According to r²SCAN+D4, rubidium silver hydride (RbAg2H3) (space group Immm, #71) has a unit cell volume of 177.1 Å³ and a number of atoms in the cell of 12. According to MS2, titanium molybdenum aluminum nitride (TiMoAlN) (space group P-6m2, #187) has a unit cell volume of 104.2 Å³ and a number of formula units Z of 2. At the optB88-vdW level, scandium nitride (space group P6_3/mmc, #194) shows a volume of the unit cell (Z = 2) of 53.81 Å³. At the GGA-PBE level, Si2GeC (space group P3m1, #156) shows a volume of the unit cell of 61.82 Å³, a number of formula units Z of 1 and a volume per atom of 15.46 Å³. According to PBE+D3, rhombohedral Sb (space group R-3m) has a volume of the unit cell (hexagonal axes) of 188.7 Å³, a number of atoms in the cell of 6 and a volume per atom of 31.45 Å³. According to CHGNet 0.3.0 (machine-learned potential), rocksalt germanium telluride has a unit-cell volume of 217.3 Å³ and a number of formula units Z of 4. At the HSE06 level, Cu4Hg2Si2S4TeSe3 (space group P1, #1) shows a unit cell volume of 346.9 Å³ and a number of formula units Z of 1. According to r²SCAN+D3(BJ), 1T-tin diselenide has a unit cell volume (3 atoms) of 78.89 Å³. According to r²SCAN, intermetallic TiPt (space group Pnma, #62) has a conventional cell volume of 129.1 Å³, a number of formula units Z of 4 and a volume per atom of 16.14 Å³. According to SCAN, intermetallic Ru2PtNi (space group P3m1, #156) has a unit cell volume of 52.40 Å³ and a number of formula units Z of 1. At the optB86b-vdW level, intermetallic Ti2Mo (space group Fmmm, #69) shows a unit cell volume of 194.0 Å³ and a number of atoms in the cell of 12. According to GGA-PBEsol, intermetallic VSn2 (space group Fddd, #70) has a unit cell volume (Z = 16) of 942.7 Å³. At the r²SCAN+U level, Sr2Ca6Mn7FeO24 (space group Amm2, #38) shows a cell volume V (Z = 2) of 847.2 Å³ and a volume per atom of 10.59 Å³. At the r²SCAN+rVV10 level, silicon telluride (space group P-31m, #162) shows a cell volume V (Z = 2) of 329.5 Å³. According to GGA-PBEsol, intermetallic PtCo2Ni (space group P3m1, #156) has a cell volume V (Z = 1) of 47.50 Å³. According to r²SCAN, lithium palladium hydride (LiPdH2) (space group I4_1/amd, #141) has a volume of the unit cell of 131.0 Å³, a number of formula units Z of 4 and a volume per atom of 8.190 Å³. According to r²SCAN, intermetallic Mg4Pt3Au (space group R-3m, #166) has a unit-cell volume (hexagonal axes) of 383.0 Å³ and a number of atoms in the cell of 24. At the r²SCAN+U level, calcium zinc cobalt oxide (Ca3ZnCoO6) (space group R-3c, #167) shows a volume of the conventional unit cell (hexagonal axes) of 748.4 Å³ and a number of formula units Z of 6. According to r²SCAN+U, nickel platinum oxide (Ni2Pt3O8) (space group C2/m, #12) has a unit-cell volume (26 atoms) of 293.5 Å³. According to GGA-PBE, In3Al3P5As (space group P1) has a cell volume (Z = 1) of 286.4 Å³. According to rev-vdW-DF2, aluminum phosphide (space group P6_3/mmc, #194) has a unit cell volume (Z = 2) of 100.3 Å³. According to r²SCAN, Ag6Al2Si2O9 (space group P1, #1) has a unit-cell volume (19 atoms) of 267.3 Å³. At the r²SCAN level, BaHg(SeO3)2 (space group R-3, #148) shows a unit cell volume (hexagonal axes) of 508.5 Å³, a number of formula units Z of 3 and a volume per atom of 16.95 Å³. At the HSE06 level, lithium gold hydride (LiAuH2) (space group R-3m, #166) shows a cell volume (hexagonal axes) of 129.8 Å³ and a number of atoms in the cell of 12. At the PET-OMAD-S (machine-learned potential) level, CuGaBiI (space group P63mc) shows a cell volume of 234.5 Å³ and a number of atoms in the cell of 8. At the r²SCAN level, AgCuNiSnO4 (space group P2/m) shows a cell volume (Z = 2) of 202.1 Å³. According to r²SCAN+rVV10, NaLiPtSb (space group F-43m) has a volume of the conventional unit cell (Z = 4) of 276.2 Å³. According to PET-OMat-S (machine-learned potential), Mg4Zr4PdAu3In4 (space group P-43m) has a unit cell volume (Z = 1) of 325.9 Å³. According to r²SCANh, lead(II) oxide (space group P4/nmm, #129) has a unit-cell volume (Z = 2) of 84.80 Å³. According to r²SCAN+D3, intermetallic CaZn2 (space group Imma, #74) has a cell volume of 241.0 Å³ and a number of atoms in the cell of 12. According to r²SCAN+rVV10, lanthanum nickel selenide (La2Ni2Se5) (space group Pnma, #62) has a cell volume (36 atoms) of 787.3 Å³. According to PET-OMAD-S (machine-learned potential), Ga4PAs3 (space group Pm, #6) has a volume of the unit cell of 176.2 Å³ and a number of atoms in the cell of 8.